Computed values

Q: What does DFT (r2SCAN) give for the scandium hafnium germanide Sc2Hf3Ge4 (space group P2_1/c)?
A: The total magnetic moment per atom is 0.00 μB/atom.

Q: What does DFT (PBEsol) give for the (010) facet of barium vanadium tin fluoride BaVSn2F8 (space group P-1) (16.5 Å thick)?
A: The total magnetic moment per atom is 0.25 μB/atom.